DFT results

r2SCAN+rVV10 and r2SCAN gives hexagonal TiS2 [P6_3mc, no. 186] (remark: signs depend on the cell's orientation) a piezoelectric strain coefficient (d15) of -2.6 pC/N, a piezoelectric strain coefficient (d31) of 0.1 pC/N and a piezoelectric strain coefficient (d33) of 3.5 pC/N.
r2SCAN+rVV10 and r2SCAN predicts that monoclinic SnMgAsP [Cc, no. 9] (remark: signs depend on the cell's orientation) has a piezoelectric strain coefficient (d11) of 0.2 pC/N, a piezoelectric strain coefficient (d12) of -0.4 pC/N, a piezoelectric strain coefficient (d13) of -0.1 pC/N, a piezoelectric strain coefficient (d15) of -3.0 pC/N, a piezoelectric strain coefficient (d24) of 3.1 pC/N and a piezoelectric strain coefficient (d26) of 1.9 pC/N.
r2SCAN+rVV10 and r2SCAN gives orthorhombic ordered Mg0.5Zn0.5Te [Pmn2_1, no. 31] (remark: signs depend on the cell's orientation) a piezoelectric strain coefficient (d15) of -2.5 pC/N, a piezoelectric strain coefficient (d24) of 2.3 pC/N, a piezoelectric strain coefficient (d31) of -0.5 pC/N, a piezoelectric strain coefficient (d32) of 1.3 pC/N and a piezoelectric strain coefficient (d33) of -0.9 pC/N.
r2SCAN and HSE06 predicts that double perovskite WMgGdNaO6 (remark: signs depend on the cell's orientation) has a piezoelectric strain coefficient (d14) of 0.1 pC/N, a piezoelectric strain coefficient (d16) of 4.7 pC/N, a piezoelectric strain coefficient (d21) of 1.3 pC/N, a piezoelectric strain coefficient (d22) of 1.4 pC/N, a piezoelectric strain coefficient (d23) of 1.2 pC/N and a piezoelectric strain coefficient (d25) of -1.6 pC/N.